DFT results

1. SrTiO3(100) (Pm-3m) covered by KPrS2(10-14) (R-3m): r2SCAN+rVV10 with HSE06 band edges (remark: 4f levels left out) hole barrier from KPrS2 into SrTiO3 1.47 eV, electron barrier from SrTiO3 into KPrS2 1.21 eV
2. Sn(OH)Cl3·3H2O (No. 14): r2SCAN+rVV10 Sn-site Vzz 4.26 ×10²¹ V/m², electric field gradient asymmetry η at the tin nucleus 0.85
3. YRh4Zn8 (No. 139): r2SCAN real part of the relative permittivity at 633 nm -2.9, imaginary permittivity ε″ at 633 nm 11
4. Cu7Al (No. 225): r2SCAN+SOC average volume per atom 11.8 A^3/atom
5. Ag2Pd(NO2)4 (No. 14): r2SCAN dNN(N–O) 1.22 Å, dNN(Pd–N) 2.03 Å, dNN(Ag–O) 2.34 Å
6. BaSrSi4O4N4 (P1): r2SCAN stiffness matrix element C24 20.5 GPa, stiffness matrix element C25 26.7 GPa, stiffness matrix element C26 -2.7 GPa, stiffness matrix element C34 10.3 GPa, stiffness matrix element C35 10.7 GPa, stiffness matrix element C36 24.0 GPa
7. Tl2PaBr6 (No. 14): r2SCAN+rVV10 shifted to the HSE06 gap index of refraction at 19° to the a-axis for a wavelength of 589 nm 1.96, refractive index at 589 nm for light polarized along b 1.97, refractive index at 589 nm at 53° to the c axis 1.97
8. hafnium(IV) oxide (No. 29), under uniaxial strain of +0.5% in the [100] direction: r2SCAN minimum optical phonon frequency ω_min at the Γ point (imaginary modes negative) 121.4 1/cm, average κL at room temperature 10.70 W/mK, isotopically pure lattice thermal conductivity κ_pure at room temperature, averaged over x, y and z 10.73 W/mK [lab value: unstrained HfO2 (phase not stated): thermal conductivity 1.14 W/(m K) (298 to 698 K)]
9. Fe2Al3Ga (C2): r2SCAN+rVV10 calculated bandgap 0.35 eV
10. wurtzite zinc monoxide (No. 186), nearest-neighbor Li_i–Mg_Zn pair: HSE06 binding energy Eb (EF at the VBM, energy released on pairing) 0.01 eV, binding energy Eb (EF at midgap, energy released on pairing) 0.01 eV, binding energy Eb (EF at the CBM, energy released on pairing) 0.01 eV, binding energy Eb (neutral pair from neutral constituents, energy released on pairing) 0.01 eV
11. La3Y13O24 (No. 1): r2SCAN (remark: signs depend on the cell's orientation) ionic contribution to the Pockels coefficient r32 0.21 pm/V, ionic contribution to the Pockels coefficient r13 -0.20 pm/V, ionic contribution to the Pockels coefficient r21 0.11 pm/V, ionic contribution to the Pockels coefficient r62 0.10 pm/V, ionic contribution to the Pockels coefficient r31 0.14 pm/V, ionic contribution to the Pockels coefficient r11 -0.06 pm/V
12. Y3Ag2Ga (No. 123): PBEsol bulk modulus B0 74 GPa
13. La10Sb3Te3 (No. 189), (10-10) surface plane: r2SCAN+rVV10 specific surface energy 1.02 J m⁻²
14. tantalum(III) nitride (No. 221): HSE06 density of states N(E) averaged over approximately EF ± 0.4 eV 0.530 states/eV per atom
15. Ag5SiS4 (No. 59): r2SCAN per-atom electron population of the occupied Ag(4d) states 9.8, normalized first moment of the occupied Ag 4d projected density of states about EF -4.40 eV, per-atom electron population of the occupied Si(3p) states 2.2, per-atom electron population of the occupied S(3p) states 4.8, normalized first moment of the occupied S 3p projected density of states about EF -4.27 eV
16. CaPdF6(01-12) (R-3) covered by Ge2ON2(100) (Cmc21): r2SCAN+rVV10 with HSE06 band edges hole barrier from Ge2ON2 into CaPdF6 2.10 eV, electron barrier from CaPdF6 into Ge2ON2 2.12 eV
17. TeSe2 (P21/c): r2SCAN+rVV10 mean Bader charge on tellurium atoms 0.38 e, mean Bader charge on selenium atoms -0.19 e
18. ordered Ga0.8Al0.2Sb (No. 160), point defect H_i: HSE06 (+/-) defect level above the top of the valence band 0.44 eV, (+/-) defect level below the bottom of the conduction band 0.53 eV
19. Sn5SbSe7 (Cmcm): r2SCAN+rVV10 mean Sn Bader volume 22.4 Å^3, mean Sb Bader volume 24.9 Å^3, mean Se Bader volume 29.9 Å^3
20. ordered In0.25Ga0.75P (No. 156): PET-OMat-S (machine-learned potential) formation energy from the elements -0.34 eV atom⁻¹
21. Li3Ti3Ir3SnSi2 (No. 44): PBEsol+DMFT calculated bandgap 0.97 eV
22. RhSbAs (No. 14): r2SCAN mean Bader charge on rhodium atoms -0.36 e, mean Bader charge on antimony atoms 0.45 e, mean Bader charge on arsenic atoms -0.09 e
23. potassium peroxychromate (No. 121): r2SCAN bulk modulus B0 40 GPa
24. MoB3 (R-3m): r2SCAN interband imaginary permittivity ε″ at 3 eV 23, interband imaginary permittivity ε″ at 5 eV 9.3